1. SrLaAl4 [F-43m]: DFT (r2SCAN) calculated band gap Eg 0.0 eV
2. NaCeSe2 [R-3m]: r²SCAN+rVV10 incompressibility 39 GPa
3. Na2TiSe3 [C2/m]: DFT (r2SCAN) volume 22 Å3/atom
4. ordered SnZnSe1.5Te0.5 [C2]: MACE-MPA-0 (machine-learned potential) (remark: doubtful: it relaxed to a cell whose proportions differ from the given one's by over 8%) lowest optical-branch frequency at the BZ center (negative for an imaginary mode) 40.10 cm⁻¹
5. CuSr2LiO4 [P4/mmm], on the lattice of LiSr2AgO4: DFT (r2SCAN) (remark: doubtful: two programs disagree under PBEsol) lowest optical-branch frequency at the BZ center (negative for an imaginary mode) 36.93 cm⁻¹
6. Rh6YbP4 [P-6]: DFT (r2SCAN) 5d-projected electron count per Yb site in the occupied bands 2.1, 4f-projected electron count per Yb site in the occupied bands 13.6, Yb 4f-band center vs. EF (occupied states) -0.62 eV, 4d-projected electron count per Rh site in the occupied bands 8.2, Rh 4d-band center vs. EF (occupied states) -3.31 eV, 3p-projected electron count per P site in the occupied bands 3.4
7. KAlF4 [P4/mmm]: DFT (r2SCAN) rate of change of the band gap with pressure 80.8 meV/GPa, calculated derivative of the band gap with respect to ln V -5.24 eV, calculated aV (lowest direct gap) -5.77 eV, B 64.9 GPa
8. In5Cu2Zr4 [P2/m]: DFT (r2SCAN) electric field gradient Vzz at Cu -2.32 ×10²¹ V/m², EFG asymmetry (Cu) 0.63, magnitude of the Cu quadrupole coupling constant 12.3 MHz, highest nuclear quadrupole resonance frequency of copper 6.56 MHz
9. NpRb2O2F4 [C2/m]: r²SCAN+U spontaneous magnetization 0.072 T
10. Al3PdSc3Si2 [P-62m]: DFT (PBEsol) lowest optical-branch frequency at the BZ center (negative for an imaginary mode) 142.0 cm⁻¹, phonon-limited in-plane resistivity ρab at room temperature 33.16 μΩ-cm, c-axis electron-phonon resistivity at room temperature 56.96 μΩ-cm, e-ph coupling constant 0.357, conduction-electron mean free path at room temperature 6.178 nm
11. marcasite lithium superoxide [Pnnm], at 300 K: DFT (r2SCAN) lattice heat conductivity 5.2 W/(m K), isotopically pure lattice thermal conductivity 5.3 W/(m K), κ_lat (grain size 100 nm) 4.4 W/(m K), lattice thermal diffusivity (D_lat) 1.5 mm²/s, heat capacity at constant volume (Cv) 3.53 MJ/(m³ K), Cv-weighted anharmonic phonon linewidth as % of frequency 5.8
12. PuTl3Rb2O6 [C2/m]: r²SCAN+U average Bader volume of Rb 25.0 Å³, average Bader volume of Tl 30.4 Å³, average Bader volume of Pu 13.2 Å³, average Bader volume of O 15.0 Å³